Computed values

Mg2Si2As3P in C2 by r²SCAN → Fröhlich α_e 0.25, E_b of the large electron polaron 11.7 meV, phonon-renormalised electron mass (Fröhlich polaron) 0.366 mₑ, Fröhlich coupling constant for holes 0.26, large hole polaron binding energy 12.0 meV